DFT results

SrAl2SiO3N2 (P2_12_12_1) / r2SCAN meta-GGA / electron Frohlich coupling: 2.30 / electron polaron binding: 127 meV / electron polaron mass: 0.62 m_e / mean longitudinal polar phonon: 54 meV